Simulation summary

Compound & Space group & Theory & Proportion of oxygen p states at the valence band edge [%] \\
\hline
BaHgOSe & P63mc & r2SCAN+rVV10 & 16 \\